DFT results

When Rb6ZnBr8 (space group R-3) is calculated with r²SCAN+rVV10, the calculated E_g^dir is 3.99 eV.

We ran r²SCAN+rVV10 with HSE06 band edges on the tetragonal Ba2CaWO6(001)/tetragonal BaZrN2(001) heterojunction and found that its valence band offset (Ba2CaWO6 relative to BaZrN2) is -1.60 eV and its conduction band offset (Ba2CaWO6 relative to BaZrN2) is 0.66 eV.

When BaSnSe2F (space group P4/nmm) is calculated with r²SCAN+rVV10, the Fermi-level density of states g(E_F) in the presence of SOC is 0.31 per eV per atom.

We ran r2SCAN meta-GGA on Lu2CdS4 (space group Fd-3m) and found that its energy separation between the two highest valence bands is 0.00 eV.

We ran HSE06 hybrid DFT on CuNiF4 (space group Cmmm) and found that its calculated bandgap energy is 3.67 eV.

We ran r²SCAN with HSE06 band edges on interstitial N in rock-salt YN (space group Fm-3m) and found that its zero-phonon line (ZPL) for hole capture at q = 0 is 0.64 eV, its relaxation energy E_rel (hole capture, initial charge 0) is 0.32 eV, its average phonon energy ⟨ħω⟩ for hole trapping at a defect of charge 0 is 115 meV and its classical energy barrier for hole capture by multiphonon emission at charge 0 is 0.08 eV.

When MgCuSi2As4 (space group I-4) is calculated with r2SCAN meta-GGA, the N(E_F) is 0.65 per eV per atom.

When Tl2Ni(H2P2O7)2·2H2O (space group P-1) is calculated with r²SCAN+U+rVV10, the 6s orbital population per Tl atom (occupied states) is 1.9, the DOS-weighted average of E − E_VBM over occupied Tl 6s states is -2.06 eV, the 6p orbital population per Tl atom (occupied states) is 0.4, the DOS-weighted average of E − E_VBM over occupied Tl 6p states is -3.32 eV, the 3d orbital population per Ni atom (occupied states) is 8.2 and the DOS-weighted average of E − E_VBM over occupied Ni 3d states is -1.76 eV.

When WBC (space group P2/m) (1 + 1 superlattice) is calculated with vdW-DF3-opt1, the D(E) averaged from about 0.4 eV below to about 0.4 eV above E_F is 0.307 states/eV per atom.

We ran r2SCAN meta-GGA on Ta5NbRh2 (space group P-4m2) and found that its color coordinate L* is 85, its a* coordinate in CIELAB color space is -1, its b* is -2 and its colour coordinate C* (CIELAB) is 2.

We ran r²SCAN+rVV10 on C18H14MnN8O4 (space group P-1) and found that its elastic tensor component C24 is -3.9 GPa, its elastic tensor component C25 is -2.4 GPa, its elastic tensor component C26 is -9.2 GPa, its elastic tensor component C34 is -2.3 GPa, its elastic tensor component C35 is -10.4 GPa and its elastic tensor component C36 is -2.5 GPa.

When MgGe2O5 (space group P-1) is calculated with r2SCAN meta-GGA, the Mg RMS displacement per axis at 298 K is 0.080 Å, the Ge RMS displacement per axis at 298 K is 0.057 Å and the O RMS displacement per axis at 298 K is 0.071 Å.

We ran rigid-ion Morse (force field) on B1 calcium oxide (-1% (110) biaxial strain) and found that its lowest ω_opt(Γ) (< 0 if imaginary) is 388.2 cm^-1.

We ran r2SCAN meta-GGA on TaNiAs (space group Pnma) and found that its Bader partial charge averaged over Ta sites is 1.16 e, its Bader partial charge averaged over Ni sites is -0.23 e and its Bader partial charge averaged over As sites is -0.92 e.

We ran r2SCAN meta-GGA on CeRh2P2 (space group P4/nmm) and found that its modulus of elasticity in shear is 71.5 GPa, its Young's modulus of elasticity is 187 GPa, its ν is 0.31, its volumetric mass density is 8.23 g cm⁻³, its incompressibility K is 161 GPa and its universal anisotropic index is 0.22.

We ran r²SCAN+rVV10 on Ba4AuSb2 (space group R-3m) and found that its plasma frequency ω_p is 1.86 eV, its root mean square (RMS) electron velocity on the Fermi surface is 3.00 ×10⁵ m/s, its resistivity–mean free path product (ρλ) is 46.1 ×10⁻¹⁶ Ω m², its minimum plasma frequency is 1.79 eV, its ω_p,max is 1.99 eV and its resistivity × MFP along the best axis is 44.2 ×10⁻¹⁶ Ω m².

When C12H20N6O2 (space group P-1) is calculated with r²SCAN + SOC, the spin splitting ΔE_VB is 0.00 meV, the linear-in-k valence-band spin-splitting parameter is 0.00 eV Å, the energy separation of the spin-split conduction bands is 0.00 meV and the conduction band spin splitting parameter α_c is 0.00 eV Å.

When BaCu2HfS4 (space group I222) is calculated with r2SCAN meta-GGA, the volumetric mass density is 4.927 g cm⁻³, the average nearest-neighbor distance is 2.347 Å, the a is 6.150 Å, the lattice constant b is 7.517 Å, the lattice parameter c is 8.328 Å and the average S-site bond length (2 nearest neighbors) is 2.292 Å.

We ran r²SCAN+rVV10 on Y3In3HfSe8 (space group R-3m) and found that its specific isochoric heat capacity c_v at T = 298 K is 0.255 J/g·K.

When CsMgMoF6 (space group Imma) is calculated with r²SCAN+U, the N_v at 300 K is 2.5e+20 per cm³, the energy separation to the next valence band of the same spin is 0.07 eV and the separation of the valence-band edges of the two spin channels is 2.52 eV.

When RbLaBeSe3 (space group Cmcm) is calculated with r²SCAN+rVV10, the energy separation between the two highest valence bands is 0.00 eV.

When LaNi3ZnAl (space group P2/m) is calculated with r2SCAN meta-GGA (remark: metallic, and in good metals electrons carry most of the heat), the electron thermal conductivity k_e at 300 K (WF law) is 31 W/m·K, the B/G is 2.50, the speed of sound (longitudinal) is 5.00 km s⁻¹, the shear wave velocity is 2.55 km s⁻¹, the average sound velocity is 2.86 km s⁻¹, the θ_Debye is 341 K and the lower limit of lattice thermal conductivity is 0.90 W/m·K.

We ran AM05 on Ca3NiN3 (space group Cmcm) and found that its D(E) averaged from about 0.4 eV below to about 0.4 eV above E_F is 0.692 states/eV per atom.

When C15b AuBe5 is calculated with r2SCAN meta-GGA, the imaginary dielectric function ε_2 (interband only) at 3 eV is 15 and the imaginary dielectric function ε_2 (interband only) at 5 eV is 11.

When interstitial fluorine (F_i) diffusion in rhombohedral yttrium oxyfluoride (space group R-3m) (ion charge: -1, path: the easiest that leads in all three directions) is calculated with r²SCAN on a learned potential's paths, the E_m (3D) is 1.40 eV.

We ran r2SCAN meta-GGA on NaBaPaO4 (space group Imma) and found that its electron band mass is 3.90 mₑ.

When Nb3Mn3C (space group I41md) is calculated with r2SCAN meta-GGA, the Bader partial charge averaged over Nb sites is 0.97 e, the Bader partial charge averaged over Mn sites is -0.32 e and the Bader partial charge averaged over C sites is -1.96 e.

We ran r²SCAN+rVV10 on CuMnOSe (space group P21/m) and found that its V/N is 15.9 Å³/atom.

We ran r2SCAN meta-GGA on La8Al2Si (space group C2/m) and found that its bulk resistivity times mean free path along the axis where the product is largest is 39.9 ×10⁻¹⁶ Ω m².

When CrAsTe (space group P213) is calculated with r²SCAN + SOC, the orbital moment per Cr atom (M ∥ a) is -0.012 μ_B.

When Hf4AlGe (space group P4/mcc) is calculated with r2SCAN meta-GGA, the 4p orbital population per Ge atom (occupied states) is 3.0 and the band center ε_4p − E_F of occupied Ge states is -3.17 eV.

When V2O3F3 (space group P1) is calculated with r²SCAN+U, the E_hull is 21 meV atom⁻¹ and the volumetric mass density is 3.46 g cm⁻³.